Crystal & Symmetry & Theory & Cell volume per atom [A^3/atom] \\
\hline
Sr3Mo2O7 & C2/c & r2SCAN+U & 13.8 \\
Ti3S4Se2 & Cm & rVV10 & 20.6 \\
CrV2CN2 & P3m1 & DFT (r2SCAN) & 8.4 \\